Simulation summary

monoclinic Sc$_6$CO$_2$N$_3$ (space group No. 12) was studied in r2SCAN, where its average Bader volume per Sc atom equals 8.9 Å^3, its average Bader volume per C atom equals 16.0 Å^3, its average Bader volume per O atom equals 12.8 Å^3 and its average Bader volume per N atom equals 14.1 Å^3.
Within r2SCAN, HgZn3S4 (space group Pmn21) is found to have an average Bader volume per Hg atom of 24.0 Å^3, an average Bader volume per Zn atom of 13.2 Å^3 and an average Bader volume per S atom of 26.1 Å^3.
monoclinic Rb$_2$EuGaSi$_4$O$_{12}$ (space group No. 15) was studied in r2SCAN, where its average Bader volume per Rb atom equals 27.0 Å^3, its average Bader volume per Eu atom equals 15.4 Å^3, its average Bader volume per Ga atom equals 8.6 Å^3, its average Bader volume per Si atom equals 2.8 Å^3 and its average Bader volume per O atom equals 17.6 Å^3.
orthorhombic Mg$_2$NiO$_4$ (space group No. 74) was studied in r2SCAN+U, where its average Bader volume per Mg atom equals 4.8 Å^3, its average Bader volume per Ni atom equals 6.8 Å^3 and its average Bader volume per O atom equals 13.4 Å^3.